crystal; symmetry; method; result
body-centered cubic Ag; -; MS2; avg. Fermi velocity vF 13.79 10⁵ m/s
NbPdP8; P-31c, No. 163; DFT (PBEsol); magnetization M 0.00 Bohr magnetons per atom
TlLaBr6; F222, No. 22; r²SCAN+rVV10; magnetization M 0.00 Bohr magnetons per atom
HfMoSi; Pnma, No. 62; r2SCAN meta-GGA; "bandwidth of hyperbolic dispersion 0.00 eV; chroma √(a*² + b*²) 3; lightness index L* 78; CIELAB a* -3; b* value 2; lowest plasma energy Ep over electric-field directions 2.81 eV"